{"compound": "tetragonal InThPo", "space_group": "I4/mmm", "method": "DFT (PBEsol)", "cell volume V (Z = 4) [Å³]": 358.1, "volume per atom [Å³]": 29.84}